At the TASK level, double perovskite Cs2NaYF6 shows a calculated bandgap of 10.32 eV. At the r2SCANh level, K2LiScP2 (space group P-4m2) shows a calculated bandgap of 2.48 eV.